Computed values

We ran r²SCAN on Fr2GeTe3O12 (R-3m) and found that its volume of the conventional unit cell (hexagonal axes, Z = 3) is 772.7 Å³. We ran optB88-vdW on rhombohedral Co$_{2}$NiMoO$_{6}$ (cobalt nickel molybdenum oxide) (R3) and found that its unit cell volume (hexagonal axes, Z = 3) is 297.4 Å³. When orthorhombic Mo$_{2}$N (dimolybdenum nitride) (Pmmn) is calculated with GGA-PBEsol, the unit-cell volume (6 atoms) is 70.44 Å³. We ran r²SCAN on hexagonal Sc$_{4}$InSnN$_{2}$ (scandium indium tin nitride) (P$\bar{6}$m2) and found that its conventional cell volume is 136.2 Å³ and its number of atoms in the cell is 8. When monoclinic Bi$_{4}$V$_{2}$O$_{11}$ (bismuth vanadium oxide) (Cm) is calculated with r²SCAN, the cell volume is 513.4 Å³, the number of formula units Z is 2 and the volume per atom is 15.10 Å³. We ran r²SCAN on hexagonal BaRhSb (barium rhodium antimonide) (P$\bar{6}$m2) and found that its unit-cell volume (Z = 1) is 88.17 Å³. When hexagonal Fe$_{3}$GaTe$_{2}$ (FGaT) (P6$_{3}$/mmc) is calculated with r²SCAN+rVV10, the cell volume is 237.0 Å³ and the number of formula units Z is 2. We ran LDA on cubic Ca$_{3}$NSb (Pm$\bar{3}$m) and found that its volume of the conventional unit cell (5 atoms) is 107.2 Å³. When trigonal ScLaAl$_{2}$O$_{6}$ (scandium lanthanum aluminum oxide) (P$\bar{3}$m1) is calculated with MACE-MPA-0 (machine-learned potential), the cell volume V (Z = 1) is 120.1 Å³. When rhombohedral ScFClI (R3m) is calculated with HSE06+D3(BJ), the unit cell volume (hexagonal axes) is 252.2 Å³ and the number of atoms in the cell is 12. We ran PET-MAD-S 1.6 (machine-learned potential) on Ru2CoIrSi8 (R3m) and found that its unit-cell volume (hexagonal axes, Z = 3) is 520.8 Å³. We ran r²SCAN on hexagonal BaSbSi (P$\bar{6}$m2) and found that its cell volume V (Z = 1) is 96.21 Å³ and its volume per atom is 32.07 Å³. When orthorhombic Ti$_{2}$PtPd intermetallic (Cmmm) is calculated with r²SCAN, the cell volume (Z = 2) is 122.5 Å³. We ran GGA-PBEsol on BaMo2O4 (I41/amd) and found that its volume of the conventional unit cell is 380.6 Å³ and its number of atoms in the cell is 28. When cubic NiPtPdCu intermetallic (F$\bar{4}$3m) is calculated with PET-OMat-S (machine-learned potential), the volume of the unit cell (16 atoms) is 215.5 Å³. We ran HSE on tetragonal AuSbAs$_{2}$ (I$\bar{4}$2d) and found that its cell volume V is 430.5 Å³, its number of formula units Z is 4 and its volume per atom is 26.91 Å³. We ran r²SCAN+D4 on α-TiNI (Pmmn) and found that its unit cell volume (6 atoms) is 126.4 Å³. When monoclinic C$_{16}$H$_{12}$Se$_{2}$ (P2$_{1}$/c) is calculated with r²SCAN+D3(BJ), the cell volume V is 1315 Å³ and the number of atoms in the cell is 120. We ran r²SCAN on rhombohedral HfZrCN (R3m) and found that its cell volume V (hexagonal axes, Z = 3) is 147.7 Å³ and its volume per atom is 12.31 Å³. When Fe6PdNi (P4/mmm) is calculated with PET-OMat-S (machine-learned potential), the unit-cell volume is 97.76 Å³, the number of atoms in the cell is 8 and the volume per atom is 12.22 Å³. When orthorhombic RhPtPb$_{4}$ intermetallic (Cmme) is calculated with PET-OMAD-S (machine-learned potential), the unit cell volume is 537.9 Å³ and the number of formula units Z is 4. We ran r²SCAN+U on NaNiMoF6 (P-31c) and found that its cell volume V (18 atoms) is 238.0 Å³. We ran GGA-PBEsol on Na3W2O7 (Cmc21) and found that its unit-cell volume (Z = 4) is 582.2 Å³. We ran r²SCAN+U on rhombohedral Li$_{5}$Cu$_{3}$Co$_{2}$O$_{10}$ (lithium copper cobalt oxide) (R$\bar{3}$m) and found that its conventional cell volume (hexagonal axes) is 498.0 Å³, its number of atoms in the cell is 60 and its volume per atom is 8.300 Å³. We ran r²SCAN on Ta3WCN2 (Imm2) and found that its conventional cell volume is 164.4 Å³ and its number of atoms in the cell is 14. We ran GGA-PBEsol on tetragonal TiHfCN (P4/mmm) and found that its conventional cell volume is 42.98 Å³, its number of atoms in the cell is 4 and its volume per atom is 10.75 Å³. We ran HSE on hexagonal Co$_{4}$ZnGaN$_{2}$ (cobalt zinc gallium nitride) (P$\bar{6}$m2) and found that its unit cell volume (Z = 1) is 80.05 Å³ and its volume per atom is 10.01 Å³. When Li4P4O8N4H4·4H2O (P-1) is calculated with r²SCAN, the cell volume is 343.4 Å³ and the number of atoms in the cell is 36. We ran SevenNet-l3i5 (machine-learned potential) on NdIrInGa4 (P4/mmm) and found that its unit-cell volume (7 atoms) is 140.2 Å³. When tetragonal CoRu$_{3}$ intermetallic (P4/mmm) is calculated with SevenNet-0 (machine-learned potential), the cell volume is 54.08 Å³, the number of atoms in the cell is 4 and the volume per atom is 13.52 Å³. We ran PET-OMAD-S (machine-learned potential) on LaCN2I (P21/m) and found that its unit cell volume (10 atoms) is 183.0 Å³. We ran r²SCANh on rock-salt tin telluride and found that its cell volume is 258.4 Å³ and its number of atoms in the cell is 8.